DFT results

KMoO8S2 (P-3) / r2SCAN+U / occupation n_3p per K atom 6.0 / occupied K 3p band centre relative to the VBM -11.96 eV / occupation n_4d per Mo atom 4.0 / occupied Mo 4d band centre relative to the VBM -2.69 eV / occupation n_3p per S atom 1.2 / occupied S 3p band centre relative to the VBM -7.31 eV